compound & space group & system & method & 50% quantile of the κ$_L$-weighted phonon frequency distribution for a 100 nm grain size [cm⁻¹] & 90% quantile of the κ$_L$-weighted phonon frequency distribution for a 100 nm grain size [cm⁻¹] \\
\hline
BiSbTe$_3$ & P2$_1$/m & 300 K & r²SCAN+rVV10 & 25 & 102 \\
MgAl$_2$TeS$_6$ & C2/c & 300 K & r²SCAN & 54 & 214 \\
CdAl$_2$SeS$_3$ & P1 & 600 K & r²SCAN & 44 & 120 \\
calcium thiogallate & Cccm & 300 K & r²SCAN & 73 & 179 \\
Rb$_2$AgNbS$_4$ & Fddd & 300 K & r²SCAN+rVV10 & 35 & 114 \\
CsNi2F6 & Fd-3m & at 300 K & r²SCAN+U & 123 & 363 \\
Ca$_2$GaSbSe$_5$ & Cmc2$_1$ & 300 K & r²SCAN+rVV10 & 46 & 144 \\
K$_2$Zn$_2$Be$_2$Si$_3$O$_{11}$ & Imma & 300 K & r²SCAN & 70 & 353 \\
vanadium oxyphosphate & P4/n & 300 K & r²SCAN+rVV10 & 135 & 366 \\
CuCrTeO6 & P42nm & at 300 K & r²SCAN & 116 & 237 \\
PaS$_2$I & Pmmn & 600 K & r²SCAN+rVV10 & 50 & 214 \\
CoFeCrO$_4$ & Imma & 300 K & r²SCAN+U & 116 & 298 \\
BaCr(AsO4)2 & C2/m & at 600 K & r²SCAN+U & 131 & 473 \\
La$_2$CrO$_6$ & C2/c & 300 K & r²SCAN & 71 & 362 \\
BiFeO$_4$ & I4$_1$md & 600 K & r²SCAN+U & 74 & 223 \\
AgAl$_5$Se$_8$ & P-42m & 600 K & r²SCAN+rVV10 & 63 & 163 \\